First-principles data

compound; space group; method; result
In8Ga16PN23; Pm, #6; HSE06; "unit cell volume 617.8 Å³; number of formula units Z 1; volume per atom 12.87 Å³"
CsNaIn2Si2; P4mm; GAM; "unit cell volume (6 atoms) 188.3 Å³; volume per atom 31.39 Å³"